First-principles data

Calculations on Al3BN2P2 (Cm) with SG4 yield a unit cell volume (16 atoms) of 206.8 Å³.

With MACE-MPA-0+D3(BJ) (machine-learned potential), we obtain for Mg2Be4P3N (Cm) a volume of the unit cell (Z = 2) of 242.5 Å³.

With LDA, we obtain for perovskite caesium calcium hydride (Pm-3m, No. 221) a unit cell volume (5 atoms) of 89.54 Å³.

With PBE, we obtain for Ba5I8Cl2 (Immm, No. 71) a conventional cell volume of 1657 Å³, a number of formula units Z of 2 and a volume per atom of 55.24 Å³.

With vdW-DF3-opt1, we obtain for yuanjiangite (AuSn) a cell volume V (Z = 2) of 92.44 Å³.

With r²SCAN, we obtain for Cu2S (P43212) a unit cell volume of 174.7 Å³ and a number of formula units Z of 4.

Calculations on GeSi3 (Cmcm, No. 63) with Tersoff (force field) yield a cell volume of 330.3 Å³, a number of formula units Z of 4 and a volume per atom of 20.64 Å³.

Calculations on Sc3Pt2 (R-3, No. 148) with r²SCAN yield a unit-cell volume (hexagonal axes) of 908.6 Å³ and a number of atoms in the cell of 45.

Calculations on Ba6Bi2SbP (P21/c, No. 14) with r2SCAN+rVV10 yield a unit cell volume of 918.0 Å³ and a number of formula units Z of 2.

Calculations on NiPtCu2 (C2/m, No. 12) with PBEsol yield a cell volume of 98.23 Å³ and a number of atoms in the cell of 8.

With SevenNet-l3i5+D3(BJ) (machine-learned potential), we obtain for yttrium trifluoride (Pnma, No. 62) (remark: doubtful: it relaxed to a cell whose proportions differ from the given one's by over 8%) a cell volume (Z = 4) of 197.0 Å³ and a volume per atom of 12.31 Å³.

Calculations on Sc4InSeS2 (P2/m, No. 10) with HSE12s yield a unit cell volume (8 atoms) of 159.3 Å³ and a volume per atom of 19.91 Å³.